DFT results

Crystal; Method; Spin magnetic moment μS on the cobalt atom [Bohr magnetons]; Spin magnetic moment μS on the manganese atom [Bohr magnetons]; experiment
full-Heusler Co₂MnSn; AM05; 0.99; 3.07; ordered moment = 0.75 μB (L2_1, for Co), ordered moment = 4 μB (L2_1, for Mn)